{"compound": "CrPt₅", "space_group": "P4/mmm", "method": "r2SCAN", "remark": "doubtful", "conventional cell volume [Å³]": 90.31, "number of formula units Z": 1}
{"compound": "Ti₃Mo₂Zr₃C₈", "space_group": "P3m1", "method": "PET-OMAD-S (machine-learned potential)", "conventional cell volume [Å³]": 222.1, "number of formula units Z": 1, "volume per atom [Å³]": 13.88}
{"compound": "As₂S₂Se", "space_group": "R3m", "method": "r²SCAN+D3(BJ)", "conventional cell volume (hexagonal axes, 15 atoms) [Å³]": 315.2}
{"compound": "ZrPtP₂Br₂", "space_group": "Pm", "method": "PBE+D3(BJ)", "conventional cell volume [Å³]": 130.7, "number of formula units Z": 1}
{"compound": "dinickel boride", "space_group": "I4/mcm", "method": "PBEsol", "conventional cell volume (12 atoms) [Å³]": 101.9}
{"compound": "HfZrWIr", "space_group": "F4̄3m", "method": "HSE06", "conventional cell volume (16 atoms) [Å³]": 283.0}
{"compound": "beta-cristobalite silicon dioxide", "space_group": "I4̄2d", "method": "HSE06", "conventional cell volume (Z = 4) [Å³]": 186.0}
{"compound": "CdMgZn₃S₂Te₃", "space_group": "Cm", "method": "PET-OMAD-S+D3(BJ) (machine-learned potential)", "conventional cell volume [Å³]": 504.3, "number of formula units Z": 2}